With r2SCAN, we obtain for BaPtSn3 (No. 107) a mass density of 8.42 g cm⁻³, an energy above the convex hull of competing phases of -74 meV/atom, a cohesive energy of the solid of 4.23 eV atom⁻¹ and a D(EF) of 0.34 per eV per atom.

With r2SCAN, we obtain for BaLuTe2 (R-3m) a mass density of 6.91 g cm⁻³, a cohesive energy of the solid of 4.40 eV atom⁻¹ and a D(EF) of 0.442 per eV per atom.

With r2SCAN, we obtain for cubic BAs (F-43m) a mass density of 5.20 g cm⁻³, an energy above the convex hull of competing phases of 19 meV/atom and a cohesive energy of the solid of 4.63 eV atom⁻¹. In experiments on it, the density is 5.22 g/cm³.

With r²SCAN+rVV10, we obtain for CrBO3 (R-3c) a mass density of 4.29 g cm⁻³, an energy above the convex hull of competing phases of -40 meV/atom and a cohesive energy of the solid of 6.29 eV atom⁻¹.

Calculations on SrN2 (No. 139) with PBE yield a mass density of 4.13 g cm⁻³, an energy above the convex hull of competing phases of 9 meV/atom, a cohesive energy of the solid of 4.53 eV atom⁻¹ and a D(EF) of 0.51 per eV per atom.

Calculations on rhombohedral ZnIn2S4 (R3m) with r²SCAN+rVV10 yield a mass density of 4.42 g cm⁻³, an energy above the convex hull of competing phases of 79 meV/atom and a cohesive energy of the solid of 3.51 eV atom⁻¹. When it is measured, the density is 4.38 g/cm³ ((III)a layered polytype).

Calculations on Ca3Mg2 (No. 166) with r²SCAN+rVV10 yield a mass density of 1.67 g cm⁻³, an energy above the convex hull of competing phases of 40 meV/atom, a cohesive energy of the solid of 2.09 eV atom⁻¹ and a D(EF) of 0.94 per eV per atom.

Calculations on TlCoF3 (No. 123) with r²SCAN+rVV10 yield a mass density of 7.74 g cm⁻³, an energy above the convex hull of competing phases of 23 meV/atom and a cohesive energy of the solid of 4.14 eV atom⁻¹.

With r²SCAN+U, we obtain for Mn7O6F2 (No. 8) a mass density of 3.95 g cm⁻³ and an energy above the convex hull of competing phases of 120 meV/atom.

Calculations on Na2UTcO6 (No. 14) with r2SCAN yield a mass density of 6.37 g cm⁻³, an energy above the convex hull of competing phases of 3 meV/atom and a cohesive energy of the solid of 5.56 eV atom⁻¹.

Calculations on CoFeO(AsO4) (C2/c) with PBE+U yield a mass density of 4.54 g cm⁻³.

Calculations on Ca3Mg2B14 (No. 139) (NSP calculation) with r2SCAN yield a mass density of 2.41 g cm⁻³, a cohesive energy of the solid of 5.40 eV atom⁻¹ and a D(EF) of 0.12 per eV per atom.